First-principles data

Compound  Symmetry  Theory  Remark  Total magnetic moment [μB per formula unit]
PbRe2O6  No. 162  PBEsol+U+SOC  another spin order may be lower  1.78
ZrTi3C4  No. 65  DFT (r2SCAN)  -  0.00
CrZn3Tl2Se4  No. 115  rev-vdW-DF2  another spin order may be lower  4.09
Li3N4  I4/mmm  DFT (r2SCAN)  -  0.00
TiAu2  I4/mmm  DFT (r2SCAN)  other calculations of this phase find no net moment  0.51
GaPuO3  No. 62  r2SCAN+U  -  5.0
TaNb8Te  No. 14  DFT (r2SCAN)  -  0.00
Mg7In5  No. 123  DFT (r2SCAN)  -  0.00
Si3As4O12  No. 5  DFT (r2SCAN)  -  0.00
AgCo(SeO3)2  No. 33  r2SCAN+U  -  0.00
BaNi3O4  No. 15  r2SCAN+U  -  2.0
LaRuCo2  No. 160  hybrid DFT (HSE06)  other calculations of this phase find no net moment  4.03
stoiberite (Cu5V2O10)  -  r2SCAN+U  -  0.00
FeCo5  No. 189  DFT (r2SCAN)  -  11.37
PtN2O7  P-1  r2SCAN+rVV10  -  0.00
Cu3Cd4Ga  No. 140  DFT (r2SCAN)  -  0.00
malayaite (CaSnSiO5)  -  hybrid DFT (HSE06)  -  0.00
GeSiP2  P3m1  r2SCAN+rVV10  -  0.00
Mn2RuC6As6  No. 162  r2SCAN+SOC  another spin order may be lower  10.00
ThIr2PtB2  No. 65  r2SCAN+rVV10  -  0.00
Nb4VBi2  No. 139  DFT (r2SCAN)  -  0.00
Ge3N4  No. 65  DFT (r2SCAN)  -  0.00
Ti5In2Al  No. 139  r2SCAN+rVV10  the magnetic order is undecided  0.00
Rb2Mo(O2)4  No. 14  r2SCANh  -  0.00